antiperovskite Sc3AlC (Pm-3m) was studied in r²SCAN, where its energy above the hull (EAH) equals 0.0 meV atom⁻¹, its cohesive energy Ec equals 5.35 eV per atom, its DOS at EF equals 0.09 per eV per atom, its Sommerfeld parameter γ from the bare DOS at EF equals 1.10 mJ/(mol K²) and its ρ equals 3.16 g cm⁻³.

a-Ge–Te (34 at.% Ge and 66 at.% Te) was studied in r2SCAN+rVV10 (remark: a learned potential made the glass), where its lattice vibrational entropy at 300 K equals 5.69 k_B per atom and its zero-point energy (ZPE) equals 20.0 meV atom⁻¹.

Within r²SCAN, MgRh3B (No. 221) is found to have an energy above the hull (EAH) of 48 meV atom⁻¹, a cohesive energy Ec of 5.26 eV per atom, a DOS at EF of 0.64 per eV per atom, a Sommerfeld parameter γ from the bare DOS at EF of 7.60 mJ/(mol K²) and a ρ of 8.46 g cm⁻³.

The (001) face of CoPd2Ni5 (No. 71) (15.0 Å film) was studied in PBEsol+DMFT, where its Sommerfeld coefficient equals 194.40 mJ/(mol K²).